DFT results

Li2HfO3 (No. 15) / DFT-r2SCAN / cell volume V (Z = 4): 238.3 Å³
ordered Mg0.9375Cd0.0625Te2 (No. 148) / HSEsol / volume of the conventional unit cell (hexagonal axes): 4127 Å³ / number of atoms in the cell: 144
berndtite (SnS2) (No. 164) / PBE+D3(BJ) / cell volume V (Z = 1): 67.28 Å³
Mg2Co5GaSi2 (No. 127) / DFT-r2SCAN / unit cell volume: 252.0 Å³ / number of atoms in the cell: 20